Simulation summary

[DFT-PBEsol] W3Ru2Ni (space group P4/mmm, #123): unit cell volume (6 atoms) = 84.29 Å³
[DFT-r2SCAN] Ba11Ir4O24 (space group I41/a): unit-cell volume = 2518 Å³, number of formula units Z = 4
[DFT-r2SCAN] CaZnO2 (space group P3m1, #156): cell volume V (12 atoms) = 174.6 Å³, volume per atom = 14.55 Å³
[DFT (LDA)] SnBiSbS4 (space group R3m, #160): cell volume V (hexagonal axes) = 496.2 Å³, number of atoms in the cell = 21, volume per atom = 23.63 Å³
[HSEsol] Al31Bi2Sb15As16 (space group P1, #1): volume of the unit cell = 1647 Å³, number of atoms in the cell = 64
[DFT-r2SCAN] YBi3O4Se2 (space group Amm2, #38): unit cell volume (20 atoms) = 366.6 Å³, volume per atom = 18.33 Å³
[MACE-MPA-0 (machine-learned potential)] PdMn7 (space group Fm-3m, #225): volume of the conventional unit cell (Z = 4) = 395.9 Å³
[PET-MAD-S 1.6 (machine-learned potential)] Ru2PtAg (space group P3m1, #156): unit cell volume = 178.2 Å³, number of atoms in the cell = 12
[DFT-r2SCAN] Mg2BeCd3Te6 (space group P3m1): conventional cell volume = 392.4 Å³, number of formula units Z = 1
[DFT-PBEsol] KBiO3 (space group R-3c, #167): unit cell volume (hexagonal axes, Z = 6) = 442.0 Å³
[r2SCAN+rVV10] Hf3N4 (space group C2/m, #12): unit-cell volume (Z = 2) = 182.4 Å³
[DFT-PBEsol] Y3Zn2Ga (space group C2/m, #12): volume of the conventional unit cell (Z = 2) = 262.8 Å³
[DFT-r2SCAN] VWCu2 (space group F-43m, #216): conventional cell volume = 213.8 Å³, number of atoms in the cell = 16
[DFT-r2SCAN] Cs2MgSnTe4 (space group I-42m, #121): volume of the unit cell = 645.6 Å³, number of formula units Z = 2
[PBE+D3(BJ)] PtSTe (space group P2_1/m, #11): volume of the unit cell = 125.1 Å³, number of formula units Z = 2
[DFT-PBEsol] MnZnS2 (space group P-6m2): unit-cell volume (Z = 1) = 77.66 Å³, volume per atom = 19.41 Å³
[r2SCAN+rVV10] Rb2TcBr6 (space group Fm-3m, #225): unit cell volume = 1128 Å³, number of formula units Z = 4
[DFT-PBE] Cu5NiSn2 (space group Pmm2, #25): unit cell volume (Z = 1) = 114.1 Å³, volume per atom = 14.27 Å³
[DFT-r2SCAN] Hg3S2Se (space group C2/c, #15): unit cell volume = 647.4 Å³, number of atoms in the cell = 24, volume per atom = 26.97 Å³
[r2SCAN+rVV10] NaInGeSe4 (space group P2_1/c, #14): cell volume = 823.5 Å³, number of atoms in the cell = 28
[DFT-r2SCAN] Tl2AgFeF6 (space group Fm-3m, #225): unit cell volume = 647.2 Å³, number of formula units Z = 4, volume per atom = 16.18 Å³
[DFT-r2SCAN] CaHF (space group P4/nmm): conventional cell volume = 80.16 Å³, number of formula units Z = 2
[r2SCAN0] Ca7Mg24InO32 (space group Fmmm): unit cell volume = 2644 Å³, number of formula units Z = 4, volume per atom = 10.33 Å³
[DFT-r2SCAN] MgPdAg4Au2 (space group Fmmm, #69): cell volume V (Z = 4) = 543.8 Å³, volume per atom = 16.99 Å³